| Crystal | Space group | Functional | Mean distance from S to its 5 nearest neighbours [Å] |
|---|---|---|---|
| Ti2Ta2SeS | Imma, No. 74 | r2SCAN+D3(BJ) | 2.502 |